Computed values

When Zr$_{2}$MnNiPt$_{2}$Sb$_{3}$ (space group Imm2) is calculated with r²SCAN, the M$_{tot}$ per f.u. is 0.00 Bohr magnetons.